First-principles data

RuAl12 in Im-3; r2SCAN meta-GGA; formation energy: -0.2 eV per atom
OsI2F2 in Cmmm; r2SCAN+rVV10; formation energy: -1.0 eV per atom
CaLa2In2 in P4/mbm; r2SCAN meta-GGA; formation energy: -0.6 eV per atom
MgCu2Se2 in R-3m; WC (remark: doubtful: it includes the strain energy of another functional's geometry); formation energy: -0.5 eV per atom
Sr<sub>3</sub>GeSe<sub>4</sub> in I-43m, #217; r2SCAN+rVV10; formation energy: -1.8 eV per atom
GaIn<sub>2</sub>PAs<sub>2</sub> in Imm2, #44; PET-OMAD-S (machine-learned potential); formation energy: -0.2 eV per atom
ordered Si<sub>0.5</sub>Ge<sub>2.5</sub>P<sub>4</sub> in Cc, #9; PET-MAD-S 1.6 (machine-learned potential); formation energy: 0.1 eV per atom
TaNaCs<sub>2</sub>Se<sub>4</sub> in I-42m, #121; PET-OMat-S (machine-learned potential); formation energy: -1.1 eV per atom
α-Ni<sub>2</sub>P<sub>2</sub>O<sub>7</sub> in P2<sub>1</sub>/c, #14; r2SCAN+U; formation energy: -2.1 eV per atom
Al<sub>3</sub>GaN<sub>3</sub>As in P3m1, #156; RPA@r2SCAN; formation energy: -0.8 eV per atom
BaTbCuO<sub>5</sub>B in P4bm, #100; r2SCAN+U; formation energy: -2.8 eV per atom
ordered PbZnSe<sub>1.5</sub>Te<sub>0.5</sub> in Cm, #8; DFT (PBEsol); formation energy: -0.4 eV per atom
V<sub>2</sub>CuO<sub>6</sub> in Pbcn, #60; r2SCAN meta-GGA; formation energy: -2.1 eV per atom
ZnMgScLa in P4mm, #99; r2SCAN meta-GGA; formation energy: -0.2 eV per atom
AlRu<sub>3</sub>Nb<sub>2</sub> in P4/mmm, #123; r2SCAN meta-GGA; formation energy: -0.5 eV per atom
FeSc<sub>6</sub>Sb<sub>2</sub> in P-62m, #189; r2SCAN meta-GGA; formation energy: -0.6 eV per atom
TiTaBi2 in P4mm; r2SCAN+D4; formation energy: -0.1 eV per atom
Co<sub>2</sub>La<sub>2</sub>Ge in R-3m, #166; HSE06 hybrid DFT; formation energy: -0.1 eV per atom
ordered In<sub>0.5</sub>Ga<sub>0.5</sub>Bi in P3m1, #156; AM05 (remark: doubtful: it includes the strain energy of another functional's geometry); formation energy: 0.0 eV per atom
ordered In<sub>0.5</sub>Ga<sub>1.5</sub>NAs in R3m, #160; PET-MAD-S 1.6 (machine-learned potential); formation energy: -0.1 eV per atom
Rh<sub>0.254</sub>Ni<sub>0.746</sub> in Fm-3m, #225, randomly mixed alloy; r2SCAN meta-GGA; formation energy: 0.0 eV per atom
cubic FeS<sub>2</sub>; vdW-DF3-opt2; formation energy: -0.7 eV per atom [observed: formation enthalpy -177.9 kJ/mol (298 K)]
AuLaO<sub>2</sub> in P2/c, #13; r2SCAN meta-GGA; formation energy: -2.4 eV per atom
Pt3Pd3Ge2Si in P-6; DFT (PBEsol); formation energy: -0.6 eV per atom
Rb3NbTe3Se in R3m; r2SCAN+rVV10; formation energy: -1.0 eV per atom
SrPbSe2 in P4/mmm; r2SCAN meta-GGA; formation energy: -1.5 eV per atom
LaMgAuTe3 in P21/m; r2SCAN+rVV10; formation energy: -1.1 eV per atom
AuAg<sub>3</sub>Ta<sub>4</sub>Zr<sub>4</sub> in I4mm, #107; DFT (PBEsol); formation energy: -0.1 eV per atom
Gd2Hf2O5S2 in I4/mmm; r2SCAN meta-GGA; formation energy: -3.4 eV per atom
SnInPd<sub>2</sub>Ba in P4/nmm, #129; r2SCAN meta-GGA; formation energy: -0.7 eV per atom
ordered In<sub>0.5</sub>Al<sub>0.5</sub>Se in Cm, #8; PET-OMAD-S+D3(BJ) (machine-learned potential) (remark: doubtful: it relaxed to a cell whose proportions differ from the given one's by over 8%); formation energy: -0.6 eV per atom
Fe<sub>2</sub>V<sub>3</sub>SiN in Fd-3m, #227; r2SCAN meta-GGA; formation energy: -0.7 eV per atom